DFT results

crystal & space group & functional & remark & result \\
\hline
Co2Sb2O5 & Pnnm, #58 & r2SCAN+U+rVV10 & - & magnetic moment per formula unit 0.00 μB \\
GeSi5 & Cmc21, #36 & HSE06+D3 & - & magnetic moment per formula unit 0.00 μB \\
CdI2-type MgI2 & P-3m1, #164 & rev-vdW-DF2 & - & total magnetic moment per formula unit 0.00 μB \\
potassium silver calcium chloride (KAgCa2Cl6) & Pmc21, #26 & r2SCAN+rVV10 & - & magnetic moment per formula unit 0.00 μB \\
potassium cadmium aluminum oxide (KCd2AlO4) & I-42m, #121 & DFT-r2SCAN & - & net magnetic moment 0.00 μB per formula unit \\
Ti3O3N2 & Cmcm, #63 & DFT-r2SCAN & - & magnetic moment per formula unit 0.00 μB \\
Cu6GeTe2 & R-3m, #166 & rev-vdW-DF2 & - & magnetic moment 0.00 μB per formula unit \\
nickel palladium silicide (NiPd3Si4) & P21/m, #11 & DFT-r2SCAN & - & total magnetic moment 0.00 μB/formula unit \\
intermetallic YbPtCu4 & F-43m, #216 & DFT-r2SCAN & - & net moment 0.00 μB/formula unit \\
intermetallic Y2ThRu6 & C2/c, #15 & DFT-PBEsol & - & net magnetic moment 0.00 μB per formula unit \\
GeSi3O8 & P3221, #154 & DFT-r2SCAN & - & total spin moment 0.00 μB/formula unit \\
intermetallic GdHgGa & P63/mmc, #194 & SCAN+rVV10 & another spin order may be lower & total spin moment per formula unit 7.57 μB \\